First-principles data

We ran hybrid DFT (HSE06) on Be3Te2I2 (P-4m2) and found that its computed E$_{gap}$ is 3.25 eV.

When Se (Pbca) is calculated with rev-vdW-DF2, the computed E$_{gap}$ is 0.54 eV. When Se (P3121) is measured, the band gap is 1.89 eV (300 K).

We ran vdW-DF-C09 on TiNi2Al (Fm-3m) and found that its computed E$_{gap}$ is 0.00 eV. Experiment gives it a band gap of 0 eV (Heusler, a metal, no gap).

When Cs$_2$PtI$_4$Cl$_2$ (I4/mmm) is calculated with hybrid DFT (HSE06), the computed E$_{gap}$ is 1.05 eV.

When CsHgBO$_3$ (C2/c) is calculated with hybrid DFT (HSE06), the computed E$_{gap}$ is 3.55 eV.

When KUOF5 (I4mm) is calculated with DD-r2SCANH with spin-orbit coupling, the computed E$_{gap}$ is 9.09 eV.

When rhombohedral LiNO3 (lithium nitrate) (R-3c) is calculated with DFT (LDA), the computed E$_{gap}$ is 2.97 eV.

When rutile-type ZnF$_2$ is calculated with GW (G₀W₀@PBE), the computed E$_{gap}$ is 6.86 eV. In experiments on it, the band gap is 7.0 eV.

When the (100) surface of Li2Sr2CTe (Pmn21) (6.2 Å film) is calculated with PBE+D3(BJ) (remark: doubtful: the gap is so narrow that the bands may be crossed or inverted), the computed E$_{gap}$ is 0.10 eV.

When Tl2Zn3SeS4 (R3m) is calculated with hybrid DFT (HSE06), the computed E$_{gap}$ is 1.29 eV.

We ran r2SCAN+rVV10 on Mg4S3Br2 (P-3m1) and found that its computed E$_{gap}$ is 3.90 eV.

We ran HSE06@PBE on Sn$_3$GeO$_8$ (Immm) and found that its computed E$_{gap}$ is 2.71 eV.